DFT results

Y<sub>6</sub>PtAg<sub>5</sub> (#65) / r²SCAN / DOS at E<sub>F</sub> 0.57 per eV per atom